DFT results

| Compound | Symmetry | Theory | Result |
|---|---|---|---|
| strontium lanthanum tin carbide (SrLa2SnC) | P4/mmm, #123 | r²SCAN | imaginary dielectric function ε_2 (interband only) at 3 eV 13; imaginary dielectric function ε_2 (interband only) at 5 eV 5.4 |
| Ta-Pd-Ag compound TaPd2Ag | P4/mmm, #123 | r²SCAN | imaginary dielectric function ε_2 (interband only) at 0.5 eV 80; imaginary dielectric function ε_2 (interband only) at 0.75 eV 43; imaginary dielectric function ε_2 (interband only) at 1 eV 30; imaginary dielectric function ε_2 (interband only) at 1.25 eV 26; imaginary dielectric function ε_2 (interband only) at 1.5 eV 25; imaginary dielectric function ε_2 (interband only) at 2 eV 15 |
| HfPd5Pt6 | P2/m | r²SCAN | imaginary dielectric function ε_2 (interband only) at 0.5 eV 123; imaginary dielectric function ε_2 (interband only) at 0.75 eV 69; imaginary dielectric function ε_2 (interband only) at 1 eV 47; imaginary dielectric function ε_2 (interband only) at 1.25 eV 39; imaginary dielectric function ε_2 (interband only) at 1.5 eV 32; imaginary dielectric function ε_2 (interband only) at 2 eV 23 |
| Lu-Mg-Rh compound LuMg3Rh4 | R-3m, #166 | r²SCAN | imaginary dielectric function ε_2 (interband only) at 0.5 eV 34; imaginary dielectric function ε_2 (interband only) at 0.75 eV 45; imaginary dielectric function ε_2 (interband only) at 1 eV 26; imaginary dielectric function ε_2 (interband only) at 1.25 eV 17; imaginary dielectric function ε_2 (interband only) at 1.5 eV 15; imaginary dielectric function ε_2 (interband only) at 2 eV 11 |
| scandium palladium aluminum germanide (Sc3PdAl3Ge2) | P-62m, #189 | r²SCAN | imaginary dielectric function ε_2 (interband only) at 0.5 eV 31; imaginary dielectric function ε_2 (interband only) at 0.75 eV 14; imaginary dielectric function ε_2 (interband only) at 1 eV 22; imaginary dielectric function ε_2 (interband only) at 1.25 eV 23; imaginary dielectric function ε_2 (interband only) at 1.5 eV 23; imaginary dielectric function ε_2 (interband only) at 2 eV 23 |
| calcium nickel germanide (CaNi3Ge2) | P63/mmc, #194 | r²SCAN | imaginary dielectric function ε_2 (interband only) at 3 eV 8.4; imaginary dielectric function ε_2 (interband only) at 5 eV 7.0 |
| Ba2CeFeO6 | Fm-3m | r2SCAN+U | imaginary dielectric function ε_2 (interband only) at 3 eV 3.3; imaginary dielectric function ε_2 (interband only) at 5 eV 2.1 |
| Sc8Ge3PSe4 | R-3m, #166 | r²SCAN | imaginary dielectric function ε_2 (interband only) at 3 eV 9.7; imaginary dielectric function ε_2 (interband only) at 5 eV 8.1 |
| TiGe | Pnma | r²SCAN | imaginary dielectric function ε_2 (interband only) at 0.5 eV 72; imaginary dielectric function ε_2 (interband only) at 0.75 eV 50; imaginary dielectric function ε_2 (interband only) at 1 eV 37; imaginary dielectric function ε_2 (interband only) at 1.25 eV 32; imaginary dielectric function ε_2 (interband only) at 1.5 eV 23; imaginary dielectric function ε_2 (interband only) at 2 eV 18 |
| SrPd3Sn | Imma | r²SCAN | imaginary dielectric function ε_2 (interband only) at 3 eV 9.8; imaginary dielectric function ε_2 (interband only) at 5 eV 4.2 |
| Sc-Ni-Ag compound Sc3NiAg | Fmmm, #69 | r²SCAN | imaginary dielectric function ε_2 (interband only) at 3 eV 11; imaginary dielectric function ε_2 (interband only) at 5 eV 6.3 |
| Ba-Ir-Al compound BaIr2Al3 | Cmcm, #63 | r²SCAN | imaginary dielectric function ε_2 (interband only) at 0.5 eV 51; imaginary dielectric function ε_2 (interband only) at 0.75 eV 52; imaginary dielectric function ε_2 (interband only) at 1 eV 34; imaginary dielectric function ε_2 (interband only) at 1.25 eV 29; imaginary dielectric function ε_2 (interband only) at 1.5 eV 20; imaginary dielectric function ε_2 (interband only) at 2 eV 11 |
| Ta-Pd-Au compound TaPd2Au2 | C2/m, #12 | r²SCAN | imaginary dielectric function ε_2 (interband only) at 3 eV 22; imaginary dielectric function ε_2 (interband only) at 5 eV 8.0 |
| Mg-Rh-In compound MgRh4In3 | I4/mmm, #139 | r²SCAN | imaginary dielectric function ε_2 (interband only) at 3 eV 11; imaginary dielectric function ε_2 (interband only) at 5 eV 8.2 |
| Zr5AuBi3 | P63/mcm | r²SCAN | imaginary dielectric function ε_2 (interband only) at 3 eV 12; imaginary dielectric function ε_2 (interband only) at 5 eV 15 |
| Rh-Pt-In compound RhPtIn2 | P4/mmm, #123 | r²SCAN | imaginary dielectric function ε_2 (interband only) at 3 eV 8.6; imaginary dielectric function ε_2 (interband only) at 5 eV 8.7 |
| Ca-In-Ga compound CaIn6Ga | P4/mmm, #123 | r²SCAN | imaginary dielectric function ε_2 (interband only) at 0.5 eV 148; imaginary dielectric function ε_2 (interband only) at 0.75 eV 91; imaginary dielectric function ε_2 (interband only) at 1 eV 63; imaginary dielectric function ε_2 (interband only) at 1.25 eV 62; imaginary dielectric function ε_2 (interband only) at 1.5 eV 42; imaginary dielectric function ε_2 (interband only) at 2 eV 17 |
| Ni-Al compound NiAl8 | I4/mmm, #139 | r²SCAN | imaginary dielectric function ε_2 (interband only) at 0.5 eV 164; imaginary dielectric function ε_2 (interband only) at 0.75 eV 71; imaginary dielectric function ε_2 (interband only) at 1 eV 81; imaginary dielectric function ε_2 (interband only) at 1.25 eV 46; imaginary dielectric function ε_2 (interband only) at 1.5 eV 35; imaginary dielectric function ε_2 (interband only) at 2 eV 26 |
| Ru | P63/mmc, #194 | r²SCAN | imaginary dielectric function ε_2 (interband only) at 0.5 eV 157; imaginary dielectric function ε_2 (interband only) at 0.75 eV 70; imaginary dielectric function ε_2 (interband only) at 1 eV 53; imaginary dielectric function ε_2 (interband only) at 1.25 eV 54; imaginary dielectric function ε_2 (interband only) at 1.5 eV 60; imaginary dielectric function ε_2 (interband only) at 2 eV 46 |
| La6AsSe5 | C2/m, #12 | r2SCAN+rVV10 | imaginary dielectric function ε_2 (interband only) at 0.5 eV 4.3; imaginary dielectric function ε_2 (interband only) at 0.75 eV 2.1; imaginary dielectric function ε_2 (interband only) at 1 eV 1.5; imaginary dielectric function ε_2 (interband only) at 1.25 eV 1.1; imaginary dielectric function ε_2 (interband only) at 1.5 eV 1.4; imaginary dielectric function ε_2 (interband only) at 2 eV 1.9 |
| gadolinium cobalt boride (GdCo3B2) | P6/mmm, #191 | r²SCAN | imaginary dielectric function ε_2 (interband only) at 3 eV 13; imaginary dielectric function ε_2 (interband only) at 5 eV 9.0 |
| La-Pt-Ag-Al compound La2Pt3AgAl4 | P-4m2, #115 | r²SCAN | imaginary dielectric function ε_2 (interband only) at 0.5 eV 85; imaginary dielectric function ε_2 (interband only) at 0.75 eV 55; imaginary dielectric function ε_2 (interband only) at 1 eV 32; imaginary dielectric function ε_2 (interband only) at 1.25 eV 26; imaginary dielectric function ε_2 (interband only) at 1.5 eV 24; imaginary dielectric function ε_2 (interband only) at 2 eV 13 |
| scandium nickel germanide (Sc3Ni4Ge4) | Immm, #71 | r²SCAN | imaginary dielectric function ε_2 (interband only) at 0.5 eV 30; imaginary dielectric function ε_2 (interband only) at 0.75 eV 20; imaginary dielectric function ε_2 (interband only) at 1 eV 22; imaginary dielectric function ε_2 (interband only) at 1.25 eV 25; imaginary dielectric function ε_2 (interband only) at 1.5 eV 24; imaginary dielectric function ε_2 (interband only) at 2 eV 20 |
| CaMg2Pt | Pnma | r²SCAN | imaginary dielectric function ε_2 (interband only) at 0.5 eV 77; imaginary dielectric function ε_2 (interband only) at 0.75 eV 39; imaginary dielectric function ε_2 (interband only) at 1 eV 46; imaginary dielectric function ε_2 (interband only) at 1.25 eV 28; imaginary dielectric function ε_2 (interband only) at 1.5 eV 19; imaginary dielectric function ε_2 (interband only) at 2 eV 11 |